Calculated properties

With r2SCAN, we obtain for Ta3Ni2Si (Fd-3m) a G of 75.3 GPa, a Young's modulus of elasticity of 203 GPa, a Poisson ratio of 0.35, a crystal density of 13.3 g/cc, a bulk modulus B of 220 GPa and an AU of 0.26.
Calculations on Mn3FeCo4 (P4/mmm) with r²SCAN+rVV10 yield a G of 122 GPa and a Young's modulus of elasticity of 307 GPa.
Calculations on La₅Au₄In (P4/mmm) with r2SCAN yield a G of 20.6 GPa, a Young's modulus of elasticity of 55.9 GPa, a Poisson ratio of 0.36, a crystal density of 9.60 g/cc, a bulk modulus B of 66.8 GPa and an AU of 0.08.
Calculations on ScPdAl₂ (Cmcm) with r2SCAN yield a G of 59.6 GPa, a Young's modulus of elasticity of 152 GPa, a Poisson ratio of 0.28, a crystal density of 4.94 g/cc, a bulk modulus B of 113 GPa and an AU of 0.54.
With r2SCAN, we obtain for Rh₂Pt₃Zn₃ (Pmmm) a G of 63 GPa and a Young's modulus of elasticity of 172 GPa.
Calculations on P2S3 (P21/c) with r²SCAN+rVV10 yield a G of 12.7 GPa, a Young's modulus of elasticity of 31.4 GPa, a Poisson ratio of 0.24, a crystal density of 2.32 g/cc, a bulk modulus B of 13.6 GPa and an AU of 6.5.
With r2SCAN, we obtain for KSnBi (R3m) a G of 14 GPa and a Young's modulus of elasticity of 34 GPa.
With r2SCAN, we obtain for Zn₄Ta₂O₉ (P1̄) a G of 54.5 GPa, a Young's modulus of elasticity of 144 GPa, a Poisson ratio of 0.32, a crystal density of 7.30 g/cc, a bulk modulus B of 133 GPa and an AU of 0.49.
With r2SCAN, we obtain for Y₂NiIrZn (Imm2) a G of 35.3 GPa, a Young's modulus of elasticity of 95.8 GPa, a Poisson ratio of 0.36, a crystal density of 8.56 g/cc, a bulk modulus B of 111 GPa and an AU of 0.69.
Calculations on double perovskite NaCa₂IO₆ with r2SCAN yield a G of 52 GPa and a Young's modulus of elasticity of 130 GPa.
Calculations on Ca₂CdAs₂ (Cm) with r2SCAN yield a G of 33 GPa and a Young's modulus of elasticity of 81 GPa.
Calculations on CaLaFe₂O₆ (Pmn2₁) with r²SCAN+U yield a G of 78.1 GPa, a Young's modulus of elasticity of 204 GPa, a Poisson ratio of 0.31, a crystal density of 5.58 g/cc, a bulk modulus B of 175 GPa and an AU of 0.05.
Calculations on SrCdHf₂O₆ (Cmcm) with r2SCAN yield a G of 98 GPa and a Young's modulus of elasticity of 249 GPa.
With r2SCAN, we obtain for U4Ir7Be6 (Im-3m) a G of 58 GPa and a Young's modulus of elasticity of 155 GPa.
With r2SCAN, we obtain for Mo₁₅Se₁₉ (R3̄c) a G of 17.5 GPa, a Young's modulus of elasticity of 44.9 GPa, a Poisson ratio of 0.29, a crystal density of 6.14 g/cc and a bulk modulus B of 34.0 GPa.
With r2SCAN, we obtain for Y₃ZrAs₄ (Cmmm) a G of 63.3 GPa, a Young's modulus of elasticity of 155 GPa, a Poisson ratio of 0.22, a crystal density of 5.84 g/cc, a bulk modulus B of 92.2 GPa and an AU of 0.59.